Simulation summary

- cubic LaB6 (Pm-3m): GGA-PBEsol volume of the conventional unit cell (7 atoms) 70.49 Å³, volume per atom 10.07 Å³
- scheelite-type NaIO4 (I41/a): r2SCAN+rVV10 volume of the conventional unit cell 324.0 Å³, number of formula units Z 4, volume per atom 13.50 Å³
- MgCd3Se4 (P-43m): r²SCAN volume of the conventional unit cell 225.4 Å³, number of formula units Z 1
- tetragonal LuZnGa5 (P4/mmm): GGA-PBEsol volume of the conventional unit cell (Z = 1) 125.9 Å³
- cubic CdCr2Te4 (Fd-3m): r2SCAN+rVV10 volume of the conventional unit cell (56 atoms) 1562 Å³, volume per atom 27.90 Å³
- hexagonal TiTe (P6_3/mmc): r2SCAN+rVV10 volume of the conventional unit cell 91.28 Å³, number of formula units Z 2, volume per atom 22.82 Å³
- hexagonal Zr6VSb2 (P-62m): r2SCAN+rVV10 volume of the conventional unit cell 194.7 Å³, number of formula units Z 1
- RbZnSn3 (Cmcm): r²SCAN volume of the conventional unit cell (20 atoms) 581.2 Å³
- L12 Pd3Sn: SevenNet-l3i5 (machine-learned potential) volume of the conventional unit cell (4 atoms) 66.22 Å³
- monoclinic CaAu (P2_1/m): GGA-PBE volume of the conventional unit cell 309.0 Å³, number of formula units Z 6
- trigonal MnSb2O6 (P-31m): HSE volume of the conventional unit cell (9 atoms) 109.9 Å³
- rhombohedral K2TlDyI6 (R3): r2SCAN+rVV10 volume of the conventional unit cell (hexagonal axes) 1364 Å³, number of atoms in the cell 30, volume per atom 45.47 Å³